{"formula": "CrCd2LiF8", "sg": "Cmmm", "xc": "r2SCAN+U", "computed Eg [eV]": 3.6}
{"formula": "PuBaCsCl6", "sg": "P-31c", "xc": "r2SCAN+rVV10", "on-site magnetic moment m_Pu [μ_B]": 4.71}
{"formula": "MnHgSeTe", "sg": "P-4m2", "xc": "PBEsol", "remark": "not the ground state", "mean atomic volume [Å³/atom]": 29}
{"formula": "HgZn4Te5", "sg": "R3m", "xc": "Stillinger-Weber (force field)", "lowest optical-branch frequency at the BZ center (negative for an imaginary mode) [cm^-1]": 27.18}
{"formula": "C34H38N4O2", "sg": "P-1", "xc": "r2SCAN+rVV10", "E_form [eV/atom]": -0.1}
{"formula": "CsGaAl2As2Te2", "sg": "P42/mmc", "case": "(001) surface", "xc": "r2SCAN+rVV10", "surface electron affinity (semilocal DFT) [eV]": -0.04, "surface ionization energy (IE) calculated with a semilocal XC functional [eV]": 1.21}
{"formula": "Sc6CP2", "sg": "P21/c", "xc": "r2SCAN", "avg. Bader vol. (Sc) [Å^3]": 15.1, "avg. Bader vol. (C) [Å^3]": 18.1, "avg. Bader vol. (P) [Å^3]": 29.6}
{"formula": "Ag2SrSe2", "sg": "R-3m", "xc": "r2SCAN", "NN Ag–Se separation [angstrom]": 2.71, "NN Sr–Se separation [angstrom]": 3.09}